TaNi12Ge3 (P4/mmm, #123) was studied in r²SCAN, where its volume of the unit cell equals 180.5 Å³ and its number of atoms in the cell equals 16.